Calculated properties

compound	space group	method	result
KCdAu3C6N6	P312	r2SCAN	C-site field-gradient asymmetry parameter 0.04; electric field gradient V_zz at N -6.39 ×10²¹ V/m²; N-site field-gradient asymmetry parameter 0.04; modulus of the nitrogen nuclear quadrupole coupling e²Qq/h 3.16 MHz; highest ν_NQR(N) 2.40 MHz
Pt3FeSc4	P4/mmm	r2SCAN	Fe-site field-gradient asymmetry parameter 0.00
Au5AgSb6	C2/m	r2SCAN	Ag-site field-gradient asymmetry parameter 0.23
CuPt2Hf	I4/mmm	r2SCAN	Hf-site field-gradient asymmetry parameter 0.00; electric field gradient V_zz at Cu -3.90 ×10²¹ V/m²; Cu-site field-gradient asymmetry parameter 0.00
LaY2As2	P4/mbm	r2SCAN+rVV10	As-site field-gradient asymmetry parameter 0.58; modulus of the arsenic nuclear quadrupole coupling e²Qq/h 29.9 MHz; highest ν_NQR(As) 15.8 MHz
Ir4HfSc3	I4/mmm	r2SCAN	Hf-site field-gradient asymmetry parameter 0.00
ordered Mg0.75Cd0.25S	P-43m	r2SCAN	S-site field-gradient asymmetry parameter 0.00; modulus of the sulfur nuclear quadrupole coupling e²Qq/h 5.22 MHz; highest ν_NQR(S) 2.61 MHz
ordered Mg0.25Zn0.75S	P-43m	r2SCAN	S-site field-gradient asymmetry parameter 0.00; modulus of the sulfur nuclear quadrupole coupling e²Qq/h 7.74 MHz; highest ν_NQR(S) 3.87 MHz